First-principles data

With r2SCAN meta-GGA, we obtain for La3Au2Sn2 (space group C2/m) an intensity reflection coefficient at 450 nm of 41 %, an intensity reflection coefficient at 550 nm of 45 %, an intensity reflection coefficient at 633 nm of 48 % and an intensity reflection coefficient at 650 nm of 49 %.
Calculations on a substitutional Mg impurity at the Tb site in Tb3WO6(BO3) (space group P63) with r2SCAN with HSE06 band edges (remark: further charges may be stable) yield a non-4f unpaired-electron count for net charge +1 of 0.00, a non-4f unpaired-electron count for net charge 0 of 1 and a non-4f unpaired-electron count for net charge -1 of 0.00.
Calculations on tetragonal TaO2(100)/orthorhombic Ta3N5(110) with r2SCAN+rVV10 (remark: this method failed a lab check: work of separation) yield a work of separation of 1.62 J/m².
With HSE06 hybrid DFT, we obtain for La5Al3Ti3O18 (space group P3) a ΔEf of -3.40 eV atom⁻¹.
Calculations on Ca2CuAlO5 (space group Ima2) with r2SCAN meta-GGA yield a square root of the per-axis mean-square displacement (MSD) of Ca at 0 K of 0.047 angstrom, a square root of the per-axis mean-square displacement (MSD) of Cu at 0 K of 0.036 angstrom, a square root of the per-axis mean-square displacement (MSD) of Al at 0 K of 0.043 angstrom and a square root of the per-axis mean-square displacement (MSD) of O at 0 K of 0.057 angstrom.
With r2SCAN+U, we obtain for MgV3O7 (space group Pnma) a ΔEf of -2.57 eV atom⁻¹.
Calculations on C10H12N6O4S2 (space group P-1) with r2SCAN+rVV10 yield an energy above the convex hull of 220 meV atom⁻¹, an energy of cohesion of 4.71 eV atom⁻¹ and a mass per unit volume of 1.68 g/cm^3.
With r2SCAN+U, we obtain for SrV2O5 (space group Pmmn) an average volume per atom of 13.3 Å^3/atom.
When Ga0.2In0.8Sb (alloy, F-43m) is measured, the band gap is 0.23 eV (polycrystal, 300 K, electrical and optical). Calculations on In4GaSb5 (space group I-4) with r2SCAN+D3(BJ) yield a computed bandgap of 0.18 eV.
Calculations on Hf2CuAs3 (space group P-4m2) with r2SCAN meta-GGA yield a L* value of 75, a CIELAB a* of -2, a color parameter b* of 9 and a metric chroma C*ab of 9.
Calculations on Cs4PaO4 (space group C2/m) with r2SCAN+rVV10 yield an electron population outside the atomic regions per formula unit of 0.18.
With PET-OMat-S (machine-learned potential), we obtain for LaScMn6Rh6P8 (space group P-6m2) a ΔEf of -0.81 eV atom⁻¹.
With r2SCAN meta-GGA, we obtain for Tl2Pt(IO3)6 (space group R-3) an EFG Vzz (Tl) of 3.92 ×10²¹ V/m², an asymmetry parameter of the electric field gradient at Tl of 0.00, an EFG Vzz (I) of -54.5 ×10²¹ V/m², an asymmetry parameter of the electric field gradient at I of 0.33, an abs(CQ) for I of 907 MHz and a frequency of the uppermost I NQR line of 267 MHz.
Calculations on Sr3Al2As4(110) surface (space group C2/c) (AlAs termination above Sr, from the bulk band edges) with r2SCAN+rVV10 yield a surface IP of 3.79 eV.
With r2SCAN+rVV10, we obtain for ZnSeO3·H2O (space group P21/c) a constant-volume specific heat (Cv, 298 K) of 0.617 J g⁻¹ K⁻¹.
With r2SCAN meta-GGA, we obtain for NaGdGe2O6 (space group C2/c) a molecular-field ordering temperature of 7.3 K, a TCW of -7.3 K, a magnon bandwidth of 0.54 meV, a speed of the fastest magnons of 0.23 km/s and a lowest magnon velocity of 0.04 km/s.
With rVV10, we obtain for a sheet of orthorhombic SiAs2 (space group Pbam) (2 layers) a surface electron affinity χ of 4.13 eV.
With r2SCAN+rVV10, we obtain for amorphous Hf18.2La18.2O63.6 (remark: a learned potential made the glass) a mass density ρm of 7.731 g/cm^3, an E-modulus of 109.445 GPa, a mean number of nearest neighbours around a cation of 6.593, an average bond length of 2.308 angstrom and a formation energy of -3.770 eV atom⁻¹.
With r2SCAN meta-GGA, we obtain for Cr2PaIO8 (space group Cmmm) an energy above the convex hull of 204 meV atom⁻¹, an energy of cohesion of 5.17 eV atom⁻¹, a mass per unit volume of 6.70 g/cm^3 and an energy of formation including the spin-orbit interaction of -2.059 eV atom⁻¹.
With r2SCAN meta-GGA, we obtain for Ga5P2Sb3 (space group I-4m2) a ΔEf of -0.28 eV atom⁻¹.
Calculations on Ca2IrRhZn4 (space group Amm2) with HSE06 hybrid DFT yield a N(E) within ~0.2 eV of EF of 0.328 states/eV per atom.
Calculations on Ga2Ti5N3 (space group R-3m) with r2SCAN meta-GGA yield an elastic stiffness constant C11 of 340 GPa, an elastic stiffness constant C12 of 85.8 GPa, an elastic stiffness constant C13 of 122 GPa, an elastic stiffness constant C33 of 322 GPa, an elastic stiffness constant C44 of 134 GPa and an elastic stiffness constant C14 of -8.8 GPa.
Calculations on Cd2Br3Cl (space group Pm) with r2SCAN+rVV10 yield an electron occupation of the 4d subshell per cadmium atom of 10, an occupied Cd 4d band centre relative to the VBM of -6.98 eV, an electron occupation of the 4p subshell per bromine atom of 5.6, an occupied Br 4p band centre relative to the VBM of -1.41 eV, an electron occupation of the 3p subshell per chlorine atom of 5.7 and an occupied Cl 3p band centre relative to the VBM of -1.96 eV.
With r2SCAN+rVV10, we obtain for ZnTi2GeS6 (space group I41/amd) an average volume per atom of 19.5 Å^3/atom.